Simulation summary

ordered In₀.₂₅Al₀.₇₅Sb₀.₂₅As₀.₇₅ [P3m1] | PET-OMat-S (machine-learned potential) | compression modulus 55 GPa
Ba₂TiSnO₆ [Fm3̄m] | AM05 | compression modulus 160 GPa
Ta3AgAu2 [C2/m] | PET-OMat-S (machine-learned potential) | compression modulus 183 GPa
Fe4Al3Si [P4/mmm], no spin | r2SCAN | compression modulus 214 GPa
C15 HfFe₂ [Fd3̄m] | r2SCAN | compression modulus 154 GPa
MgTi₅Ga₃ [P6₃/mcm] | r2SCAN | compression modulus 115 GPa
La₆BiSe₈ [Fm3̄m] | r2SCAN | compression modulus 61 GPa
rhombohedral silver tantalate [R3c] | r2SCAN | compression modulus 182 GPa